DFT results

Compound & Symmetry & Functional & Atomic volume [Å³ per atom] \\
\hline
monoclinic Ag5 Au1 Se4 & C2/m & r²SCAN & 21.4 \\